| formula | symmetry | theory | remark | result |
|---|---|---|---|---|
| BaCa2MgSi2O8 | P-3 | r2SCAN | - | cell volume 173.3 Å³; number of atoms in the cell 14; volume per atom 12.38 Å³ |
| beta-ZnB4O7 | - | r2SCAN | - | cell volume (Z = 4) 362.4 Å³ |
| W2V3MoCr2 | I4mm | PBEsol | - | cell volume 215.4 Å³; number of atoms in the cell 16 |
| MgMn5S3Se3 | P3m1 | SevenNet-0 (machine-learned potential) | - | cell volume 293.7 Å³; number of formula units Z 1 |
| TiNi2Al9 | P-1 | HSE06 | - | cell volume 176.1 Å³; number of formula units Z 1 |
| AlAsO4 | Cmmm | r2SCAN | - | cell volume (12 atoms) 107.4 Å³; volume per atom 8.950 Å³ |
| NiBr2 | Pa-3 | PBEsol | not the ground state; doubtful | cell volume 229.4 Å³; number of atoms in the cell 12 |
| omeiite (OsAs2) | - | LAK | - | cell volume 105.3 Å³; number of formula units Z 2 |
| Ca2NCl | R-3m | PBEsol | - | cell volume (hexagonal axes, Z = 3) 221.5 Å³ |
| GaAl2Sb3 | P3m1 | PBEsol | - | cell volume (12 atoms) 346.8 Å³ |
| Sn4SeS3Te4 | Cm | r2SCAN+D3(BJ) | - | cell volume 681.3 Å³; number of atoms in the cell 24 |
| LiMgOF | P4/mmm | r2SCAN | - | cell volume (4 atoms) 36.36 Å³ |